| Formula | Space group | Theory | Result |
|---|---|---|---|
| rhombohedral HfZrAuC | R3m | r2SCAN | states at the Fermi level per eV per atom of its element (Hf 5d) 0.54; states at the Fermi level per eV per atom of its element (Zr 4d) 0.68; states at the Fermi level per eV per atom of its element (Au 5d) 0.063; states at the Fermi level per eV per atom of its element (C 2p) 0.097 |
| orthorhombic Sc₄NiPt₃ | Pmmm | r2SCAN | states at the Fermi level per eV per atom of its element (Sc 3d) 0.51; states at the Fermi level per eV per atom of its element (Ni 3d) 0.64; states at the Fermi level per eV per atom of its element (Pt 5d) 0.24 |
| orthorhombic Ca₂AgGa | Amm2 | r2SCAN | states at the Fermi level per eV per atom of its element (Ca 3d) 0.64; states at the Fermi level per eV per atom of its element (Ag 4d) 0.055; states at the Fermi level per eV per atom of its element (Ga 4s) 0.026; states at the Fermi level per eV per atom of its element (Ga 4p) 1.20 |
| rhombohedral BaMgAgAl | R3m | r2SCAN | states at the Fermi level per eV per atom of its element (Ba 5d) 1.14; states at the Fermi level per eV per atom of its element (Ag 4d) 0.046; states at the Fermi level per eV per atom of its element (Al 3p) 0.58 |